Simulation summary

Compound, Space group, Case, Theory, Remark, Result, experiment
ordered Sr0.5Ca1.5Sn, "Pmc2_1, no. 26", -, HSE06 + spin-orbit coupling, -, "undoped Seebeck coefficient (a, 300 K) -955 μV/K; undoped Seebeck coefficient (a, 600 K) -533 μV/K; undoped Seebeck coefficient (a, 900 K) -386 μV/K; undoped Seebeck coefficient (b, 300 K) -420 μV/K; undoped Seebeck coefficient (b, 600 K) -333 μV/K; undoped Seebeck coefficient (b, 900 K) -288 μV/K", -
Ga5CoSc, "P4/mmm, no. 123", "(100)-oriented surface, non-spin-polarized", r2SCAN, -, surface energy 1.33 J/m², -
Ca2BaSb2, "P-3m1, no. 164", -, HLE17, -, computed smallest direct gap 2.080 eV, -
AgTlTe, "Pnma, no. 62", -, r2SCAN+rVV10 shifted to the HSE06 gap, -, refractive index at long wavelengths 3.78; electronic permittivity 14.3; refractive index at 589 nm 4.96; birefringence at long wavelengths 0.265; birefringence at 589 nm 0.758; onset of direct absorption at 1 per μm 1.31 eV, -
GaLaN2, "P3_121, no. 152", -, r2SCAN, -, shear modulus 66 GPa; Young's modulus 173 GPa, -
orthorhombic TaNaO3, "Pnma, no. 62", -, r2SCAN shifted to the HSE06 gap, -, refractive index at 589 nm (along a) 2.14; refractive index at 589 nm (along b) 2.14; refractive index at 589 nm (along c) 2.13, -
La3Ru2Cu4, C2/m, -, r2SCAN, -, states at the Fermi level 0.56 per eV per atom, -
IrS2O8, "C2/m, no. 12", -, r2SCAN50, doubtful, computed widest gap near the Fermi level 5.080 eV, -
WSnNb6S16, "Pm, no. 6", -, MS-PBEl, doubtful: it includes the strain energy of another functional's geometry, energy of formation -0.76 eV per atom, -
ZnCo3Zr2, "R-3m, no. 166", -, r2SCAN, -, elastic constant (C11) 271 GPa; elastic constant (C12) 100 GPa; elastic constant (C13) 89.1 GPa; elastic constant (C33) 170 GPa; elastic constant (C44) 48.5 GPa; elastic constant (C14) 5.5 GPa, -
W4TiB6, "Cmmm, no. 65", -, r2SCAN, -, field gradient Vzz (Ti) 0.50 ×10²¹ V/m²; field gradient's asymmetry (Ti) 0.22; quadrupole coupling size (Ti) 3.01 MHz; highest NQR line (Ti) 0.643 MHz, -
Ga3La5Ca, "P6_3/mcm, no. 193", -, r2SCAN, -, density 5.99 g/cm³, -
AlCu7La2, "P-4m2, no. 115", -, r2SCAN, -, states at the Fermi level per eV per atom of its element (La 5d) 0.87; states at the Fermi level per eV per atom of its element (La 4f) 0.10; states at the Fermi level per eV per atom of its element (Cu 3d) 0.089; states at the Fermi level per eV per atom of its element (Al 3p) 0.81, -
zinc-blende ZnTe(110)/cubic AlP(110) stack, -, -, r2SCAN+rVV10, -, work of separation 0.512 J/m²; shortest distance across 2.35 Å; interface dipole -0.0199 eV, -
Zn5Se4S, R3m, -, r2SCAN+rVV10, -, energy of formation -0.85 eV per atom, -
ordered ScGe0.5Si0.5, "P2_1/m, no. 11", -, r2SCAN, -, unscreened plasma energy of free electrons 3.88 eV; least unscreened plasma energy over polarisations 2.16 eV; lowest plasmon 16.20 eV; sunlight absorbed by an opaque piece 51 %; daylight through a 10 nm film 32 %; width of hyperbolic range 0.31 eV, -
Sr2BaO3, "Immm, no. 71", "vacancy on the strontium sublattice, under the most favorable growth conditions for the defect", r2SCAN with HSE06 band edges, further charges may be stable, formation energy with Fermi level in mid gap 0.34 eV, -
interface of InAs with In0.5625Al0.4375P0.375Sb0.625 on GaSb(001), -, -, HSE06 + spin-orbit coupling, -, electron barrier from the first layer into the second 1.060 eV; hole barrier from the first layer into the second -0.188 eV; computed first layer's gap 0.263 eV; computed second layer's gap 1.134 eV, -
Ag2MgSr, "Pna2_1, no. 33", -, r2SCAN, -, net moment 0.00 μB per atom, -
Cu5Al2, Cccm, -, r2SCAN, -, permittivity at 633 nm (ε1) -15; permittivity at 633 nm (ε2) 9.6, -
AuY2B2, "Cmmm, no. 65", -, r2SCAN, -, "electrons per atom (filled shells, Y 4d) 2.0; band centre from the Fermi level (filled shells, Y 4d) -2.62 eV; electrons per atom (filled shells, Au 5d) 9.6; band centre from the Fermi level (filled shells, Au 5d) -4.93 eV; electrons per atom (filled shells, B 2p) 2.5; band centre from the Fermi level (filled shells, B 2p) -3.47 eV", -
Ba2LiNTe, "P4/mmm, no. 123", -, PET-OMAD-S (machine-learned potential), -, energy of formation -0.95 eV per atom, -
Cu5Mn3, "Cmmm, no. 65", "double counting: fixed, bands: r2scan, kelvin: 600", r2SCAN+DMFT at 600 K with a fixed double counting, -, resistivity's change with a tenth of the assumed scattering rate 4 %; paramagnet's power factor at 600 K by DMFT 0.4 μW/(cm K²); paramagnet's electronic thermal conductivity at 600 K by DMFT 12.4 W/(m K), -
BaCl2, "P-62m, no. 189", -, r2SCAN+rVV10, -, energy of formation -3.03 eV per atom, BaCl2 (Pnma): formation enthalpy -858.6 kJ/mol